Compound; Space group; System; Functional; Remark; CBM energy above the H⁺/H₂ redox level at pH 7 (G₀W₀) [eV]
Na3AsS3; P213; (100) surface; band alignment in G0W0 (on r2SCAN's bands); about 0.6 eV less on a face of like energy; 2.30